Calculated properties

compound  symmetry  theory  remark  result
Ru3IrO8  Immm  DFT-r2SCAN  -  unit cell volume 252.0 Å³; number of atoms in the cell 24; volume per atom 10.50 Å³
Fr2CsH3  Cmcm  DFT-r2SCAN  -  unit cell volume (24 atoms) 750.5 Å³
Sr2RuGaO6  Fm-3m  DFT-r2SCAN  not the ground state  conventional cell volume 475.3 Å³; number of atoms in the cell 40
TaNi5  Cmmm  MACE-MPA-0 (machine-learned potential)  -  unit cell volume 143.2 Å³; number of formula units Z 2